Crystal & Symmetry & Theory & Result \\
\hline
orthorhombic InPSi$_{2}$ & Pnnm, orthorhombic & r2SCAN+rVV10 & unit cell volume 360.5 Å³; number of atoms in the cell 16 \\
Pd4AuCuSn2 & Pmmm & r²SCAN & cell volume V 129.4 Å³; number of atoms in the cell 8 \\
rhombohedral SSeSn$_{2}$ & R$\bar{3}$m, rhombohedral & GGA-PBE & cell volume (hexagonal axes, 12 atoms) 316.8 Å³ \\
orthorhombic Ag$_{2}$PbTe$_{3}$ & Imm2, orthorhombic & r²SCAN & cell volume V 415.6 Å³; number of atoms in the cell 12 \\
monoclinic Cl$_{6}$CrTl$_{2}$V & C2, monoclinic & r²SCAN & volume of the unit cell (Z = 4) 1022 Å³ \\
cubic Cu$_{3}$Ga$_{8}$W$_{2}$ & I$\bar{4}$3d, cubic & r²SCAN & cell volume V (Z = 8) 1692 Å³ \\
CdCu & P4/mmm & HISS+SOC & unit cell volume (Z = 1) 32.14 Å³ \\
hexagonal Br$_{6}$MnRe & P$\bar{6}$2m, hexagonal & r2SCAN+U & unit cell volume (16 atoms) 508.2 Å³; volume per atom 31.76 Å³ \\
cubic Co$_{7}$Fe & Im$\bar{3}$m, cubic & r2SCAN+rVV10 & volume of the unit cell 175.2 Å³; number of formula units Z 2 \\
monoclinic Cr$_{2}$CuO$_{10}$Se$_{2}$ & C2/m, monoclinic & PBE+U & volume of the unit cell 467.1 Å³; number of formula units Z 2 \\
rhombohedral CdMg$_{3}$O$_{4}$ & R$\bar{3}$m, rhombohedral & LDA & unit-cell volume (hexagonal axes) 243.0 Å³; number of formula units Z 3 \\
triclinic Bi$_{4}$IrO$_{9}$ & P1, triclinic & r²SCAN & unit cell volume 207.3 Å³; number of atoms in the cell 14; volume per atom 14.81 Å³ \\
hexagonal GaNiY & P$\bar{6}$m2, hexagonal & MACE-MPA-0 (machine-learned potential) & cell volume V 56.67 Å³; number of formula units Z 1; volume per atom 18.89 Å³ \\
Ba2SnTiO6 & P4/mmm & rigid-ion Morse (force field) & unit cell volume (Z = 1) 134.2 Å³; volume per atom 13.42 Å³ \\
tetragonal AsCsTe$_{2}$ & P4/mbm, tetragonal & PET-MAD-S 1.6 (machine-learned potential) & unit-cell volume 317.7 Å³; number of formula units Z 2; volume per atom 39.72 Å³ \\
tetragonal CdMgTe$_{2}$ & P$\bar{4}$m2, tetragonal & MACE-MPA-0 (machine-learned potential) & volume of the conventional unit cell 143.0 Å³; number of atoms in the cell 4 \\
monoclinic GeSi$_{3}$TiZr & C2, monoclinic & MACE-MPA-0 (machine-learned potential) & unit cell volume 188.5 Å³; number of atoms in the cell 12 \\
orthorhombic Cu$_{2}$Se$_{3}$Si & Cmc2$_{1}$, orthorhombic & GGA-PBEsol & unit cell volume (Z = 4) 489.9 Å³ \\
hexagonal CaF$_{6}$Pb$_{2}$ & P$\bar{6}$2m, hexagonal & HSE & volume of the conventional unit cell (Z = 1) 130.2 Å³; volume per atom 14.47 Å³ \\
Mg5PdCu4 & P4/mmm & PET-OMat-S (machine-learned potential) & unit cell volume 156.7 Å³; number of formula units Z 1; volume per atom 15.67 Å³ \\
monoclinic NOTa & C2/m, monoclinic & r²SCAN & volume of the unit cell (24 atoms) 322.6 Å³ \\
triclinic AsN$_{47}$W$_{24}$ & P1, triclinic & r2SCANh & cell volume V (Z = 1) 1467 Å³ \\
tetragonal CuHfSc$_{2}$ & P4/mmm, tetragonal & LDA & unit cell volume 74.17 Å³; number of formula units Z 1 \\
Cs2Na2HfSe3S & P1 & PET-OMAD-S (machine-learned potential) & volume of the conventional unit cell (9 atoms) 332.5 Å³; volume per atom 36.95 Å³ \\
orthorhombic Ba$_{3}$O$_{7}$Ti$_{2}$ & Fmm2, orthorhombic & rev-vdW-DF2 & conventional cell volume (48 atoms) 706.6 Å³ \\
HfTiSi2 & P21/m & GGA-PBE & conventional cell volume 129.4 Å³; number of formula units Z 2 \\
monoclinic CRu$_{2}$Y$_{2}$Zn$_{2}$ & C2/m, monoclinic & r²SCAN & unit cell volume 241.9 Å³; number of atoms in the cell 14 \\
trigonal Cu$_{3}$MgS$_{2}$Se$_{2}$ & P3m1, trigonal & GGA-PBE & unit cell volume (8 atoms) 165.0 Å³; volume per atom 20.63 Å³ \\
Ta6FeRu5 & Immm & r²SCAN & volume of the unit cell (24 atoms) 372.5 Å³ \\
cubic AuCuTiZn & F$\bar{4}$3m, cubic & HSE & unit cell volume (Z = 4) 238.0 Å³ \\
hexagonal CHf$_{2}$P & P6$_{3}$/mmc, hexagonal & GGA-PBEsol & unit cell volume (Z = 2) 118.4 Å³ \\
rhombohedral CuLi$_{2}$Rh & R$\bar{3}$m, rhombohedral & r²SCAN & unit-cell volume (hexagonal axes, Z = 3) 155.4 Å³ \\